Simulation summary

Task: estimate the DFT-HSE06 result for monoclinic Cd2Zn2Ca4As3P in Pm, monoclinic.
Answer: ΔE_mix vs. P2/m Ca2ZnCdP2 and P2/m Ca2ZnCdAs2 3.866 meV/atom